| crystal | symmetry | theory | result |
|---|---|---|---|
| Cs5NbS4Br2 | #38 | r2SCAN+rVV10 | closest Nb–S contact distance 2.28 Å; closest Cs–S contact distance 3.38 Å; closest Cs–Br contact distance 3.51 Å |
| Hf4IrAs | #124 | r2SCAN | closest Hf–Ir contact distance 2.76 Å; first-neighbor distance r(As–As) 2.78 Å |
| Ni2CuGe4 | #166 | r2SCAN | closest Ni–Ge contact distance 2.37 Å; closest Ni–Cu contact distance 2.42 Å |
| CaZn3Si2 | #12 | r2SCAN | first-neighbor distance r(Si–Si) 2.36 Å; closest Zn–Si contact distance 2.42 Å; closest Ca–Si contact distance 3.11 Å |
| Ta3Si | P42/n | r2SCAN | closest Ta–Si contact distance 2.57 Å |
| CuFe2(PO4)3 | #15 | r2SCAN+U | closest P–O contact distance 1.51 Å; closest Fe–O contact distance 1.90 Å; closest Cu–O contact distance 2.04 Å |
| Cs3SrGe2Cl9 | P-3m1 | r2SCAN+rVV10 | closest Ge–Cl contact distance 2.61 Å; closest Sr–Cl contact distance 2.81 Å; closest Cs–Cl contact distance 3.74 Å |
| As2Te2S | R-3m | r2SCAN+rVV10 | closest As–S contact distance 2.74 Å; closest As–Te contact distance 2.78 Å |
| Na2LaBiO4 | P2/m | r2SCAN | closest Bi–O contact distance 2.40 Å; closest La–O contact distance 2.42 Å; closest Na–O contact distance 2.54 Å |
| Au3SnBi3 | #148 | r2SCAN+rVV10 | closest Au–Bi contact distance 2.81 Å; closest Au–Sn contact distance 2.85 Å |
| C17H17NO4Zn | #5 | r2SCAN+rVV10 | closest N–H contact distance 1.02 Å; closest H–C contact distance 1.08 Å; closest C–O contact distance 1.26 Å; first-neighbor distance r(C–C) 1.39 Å; closest Zn–O contact distance 1.99 Å |
| CdNiPt2O6 | #65 | r2SCAN+U | closest Ni–O contact distance 1.88 Å; closest Pt–O contact distance 1.99 Å; closest Cd–O contact distance 2.24 Å |
| Mg3Ga7 | #12 | r2SCAN | closest Mg–Ga contact distance 2.86 Å; first-neighbor distance r(Ga–Ga) 2.88 Å |
| Tl4PaU3S12 | #229 | r2SCAN+rVV10 | closest U–S contact distance 2.58 Å; closest Pa–S contact distance 2.60 Å; closest Tl–S contact distance 3.66 Å |
| Hf2MoNi | P4/mmm | r2SCAN | closest Hf–Ni contact distance 2.80 Å; closest Hf–Mo contact distance 2.82 Å |
| KIr2O2Cl6 | #71 | r2SCAN+rVV10 | closest Ir–O contact distance 1.85 Å; closest Ir–Cl contact distance 2.32 Å; closest K–Cl contact distance 3.11 Å |
| Y2HfRh3 | #164 | r2SCAN | closest Y–Rh contact distance 2.80 Å; closest Hf–Rh contact distance 2.85 Å |
| CaGa2VO6 | #15 | r2SCAN+U | closest V–O contact distance 1.77 Å; closest Ga–O contact distance 1.87 Å; closest Ca–O contact distance 2.37 Å |
| CsRb2PdCl5 | #127 | r2SCAN+rVV10 | closest Pd–Cl contact distance 2.31 Å; closest Rb–Cl contact distance 3.21 Å; closest Cs–Cl contact distance 3.71 Å |
| NpCl2F5 | #2 | r2SCAN+rVV10 | closest Np–F contact distance 1.99 Å; first-neighbor distance r(Cl–Cl) 2.00 Å |
| Cu4OF5 | #31 | r2SCAN | closest Cu–O contact distance 1.90 Å; closest Cu–F contact distance 1.95 Å |
| K6Na14ZnTl18 | #200 | r2SCAN | closest Zn–Tl contact distance 3.12 Å; closest Na–Tl contact distance 3.23 Å; closest K–Tl contact distance 3.67 Å |
| AgAsOS | #4 | r2SCAN | closest As–O contact distance 1.79 Å; closest As–S contact distance 2.26 Å; closest Ag–S contact distance 2.46 Å |
| GdNi2SiH | #63 | r2SCAN | closest Ni–H contact distance 1.76 Å; closest Ni–Si contact distance 2.33 Å; closest Gd–H contact distance 2.58 Å |